According to r2SCAN, trigonal Mg2SrS3 (P-3m1, #164) has a mean on site force constant (Sr) of 109 N/m, a mean on site force constant (Mg) of 61 N/m and a mean on site force constant (S) of 97 N/m.
At the r²SCAN+rVV10 level, tetragonal Ga2GeTe (I-42d, #122) shows a mean on site force constant (Ga) of 126 N/m, a mean on site force constant (Ge) of 179 N/m and a mean on site force constant (Te) of 112 N/m.
According to r2SCAN, monoclinic PtLaSr2O6 (P21/c, #14) has a mean on site force constant (Sr) of 87 N/m, a mean on site force constant (La) of 190 N/m, a mean on site force constant (Pt) of 696 N/m and a mean on site force constant (O) of 148 N/m.
According to r2SCAN, monoclinic tristrontium tellurate (P21/c, #14) has a mean on site force constant (Sr) of 125 N/m, a mean on site force constant (Te) of 736 N/m and a mean on site force constant (O) of 189 N/m.
At the r²SCAN+U level, Ni2FeTaO6 (R3) shows a mean on site force constant (Ni) of 194 N/m, a mean on site force constant (Fe) of 238 N/m, a mean on site force constant (Ta) of 471 N/m and a mean on site force constant (O) of 216 N/m.
At the r²SCAN+rVV10 level, triclinic GaInZnTeSe3 (P1, #1) shows a mean on site force constant (Zn) of 93 N/m, a mean on site force constant (In) of 137 N/m, a mean on site force constant (Ga) of 148 N/m, a mean on site force constant (Te) of 122 N/m and a mean on site force constant (Se) of 123 N/m.
At the r²SCAN+rVV10 level, TaSbF10 (P-1) shows a mean on site force constant (Ta) of 790 N/m, a mean on site force constant (Sb) of 802 N/m and a mean on site force constant (F) of 181 N/m.
According to r²SCAN+U, monoclinic Mn3Ni2O8 (C2/m, #12) has a mean on site force constant (Ni) of 197 N/m, a mean on site force constant (Mn) of 476 N/m and a mean on site force constant (O) of 250 N/m.
At the r²SCAN+U level, monoclinic FeSr2F6 (P21/c, #14) shows a mean on site force constant (Sr) of 121 N/m, a mean on site force constant (Fe) of 232 N/m and a mean on site force constant (F) of 84 N/m.
At the r2SCAN level, Zr2O(PO4)2 (Cmce) shows a mean on site force constant (Zr) of 382 N/m, a mean on site force constant (P) of 1023 N/m and a mean on site force constant (O) of 342 N/m.
According to r²SCAN+rVV10, Ba2SrSb2 (P-3m1) has a mean on site force constant (Ba) of 60 N/m, a mean on site force constant (Sr) of 35 N/m and a mean on site force constant (Sb) of 64 N/m.
At the r2SCAN level, antiperovskite Ti3InC (Pm-3m) shows a mean on site force constant (Ti) of 180 N/m, a mean on site force constant (In) of 132 N/m and a mean on site force constant (C) of 240 N/m.
At the r2SCAN level, Ba2NdAlO5 (P21) shows a mean on site force constant (Ba) of 95 N/m, a mean on site force constant (Nd) of 224 N/m, a mean on site force constant (Al) of 440 N/m and a mean on site force constant (O) of 163 N/m.
At the r²SCAN+rVV10 level, orthorhombic Al2SrSe2S2 (Cccm, #66) shows a mean on site force constant (Sr) of 60 N/m, a mean on site force constant (Al) of 196 N/m, a mean on site force constant (Se) of 132 N/m and a mean on site force constant (S) of 140 N/m.
According to r²SCAN+U, monoclinic lithium vanadium diphosphate (P21, #4) has a mean on site force constant (Li) of 59 N/m, a mean on site force constant (V) of 336 N/m, a mean on site force constant (P) of 1016 N/m and a mean on site force constant (O) of 371 N/m.
At the r2SCAN level, tetragonal cesium hydrogen fluoride shows a mean on site force constant (Cs) of 36 N/m, a mean on site force constant (H) of 98 N/m and a mean on site force constant (F) of 113 N/m.
At the r2SCAN level, Cu2CdO4 (I41/a) shows a mean on site force constant (Cu) of 410 N/m, a mean on site force constant (Cd) of 113 N/m and a mean on site force constant (O) of 225 N/m.
At the r2SCAN level, sillimanite (Al2SiO5) shows a mean on site force constant (Al) of 384 N/m, a mean on site force constant (Si) of 771 N/m and a mean on site force constant (O) of 351 N/m.
At the r²SCAN+U level, rhombohedral MoVSc2O6 (R3, #146) shows a mean on site force constant (Sc) of 237 N/m, a mean on site force constant (V) of 296 N/m, a mean on site force constant (Mo) of 362 N/m and a mean on site force constant (O) of 193 N/m.
At the r2SCAN level, monoclinic Cr3RbS5 (C2/m, #12) shows a mean on site force constant (Rb) of 35 N/m, a mean on site force constant (Cr) of 183 N/m and a mean on site force constant (S) of 140 N/m.
According to r²SCAN+rVV10, orthorhombic HfPbS3 (Pnma, #62) has a mean on site force constant (Pb) of 67 N/m, a mean on site force constant (Hf) of 172 N/m and a mean on site force constant (S) of 119 N/m.
At the r²SCAN+U level, hexagonal Mn4SiO7 (P63, #173) shows a mean on site force constant (Mn) of 212 N/m, a mean on site force constant (Si) of 710 N/m and a mean on site force constant (O) of 230 N/m.
At the r²SCAN+U level, triclinic TiFe3O6 (P1, #1) shows a mean on site force constant (Fe) of 209 N/m, a mean on site force constant (Ti) of 326 N/m and a mean on site force constant (O) of 193 N/m.
According to r2SCAN, Co2C (Pnnm) has a mean on site force constant (Co) of 223 N/m and a mean on site force constant (C) of 259 N/m.
At the r²SCAN+rVV10 level, rhombohedral PrKTe2 (R-3m, #166) shows a mean on site force constant (K) of 30 N/m, a mean on site force constant (Pr) of 92 N/m and a mean on site force constant (Te) of 70 N/m.
At the r2SCAN level, cubic Mo3V (Fm-3m, #225) shows a mean on site force constant (V) of 190 N/m and a mean on site force constant (Mo) of 244 N/m.
According to r2SCAN, LaMn2SiN (Cmcm) has a mean on site force constant (La) of 131 N/m, a mean on site force constant (Mn) of 161 N/m, a mean on site force constant (Si) of 144 N/m and a mean on site force constant (N) of 154 N/m.
According to r2SCAN, hexagonal TiAlY3S7 (P63, #173) has a mean on site force constant (Y) of 107 N/m, a mean on site force constant (Al) of 217 N/m, a mean on site force constant (Ti) of 152 N/m and a mean on site force constant (S) of 126 N/m.
At the r2SCAN level, trigonal WAlScO6 (P-31c, #163) shows a mean on site force constant (Sc) of 187 N/m, a mean on site force constant (Al) of 303 N/m, a mean on site force constant (W) of 636 N/m and a mean on site force constant (O) of 249 N/m.
According to r2SCAN, hexagonal Ba12Cl5F19 (P-62m, #189) has a mean on site force constant (Ba) of 111 N/m, a mean on site force constant (Cl) of 40 N/m and a mean on site force constant (F) of 58 N/m.
At the r2SCAN level, orthorhombic CaBa3Si2 (Ibam, #72) shows a mean on site force constant (Ba) of 46 N/m, a mean on site force constant (Ca) of 63 N/m and a mean on site force constant (Si) of 58 N/m.
At the r2SCAN level, hexagonal Cu4Zr3Si2 (P-62m, #189) shows a mean on site force constant (Zr) of 171 N/m, a mean on site force constant (Cu) of 111 N/m and a mean on site force constant (Si) of 179 N/m.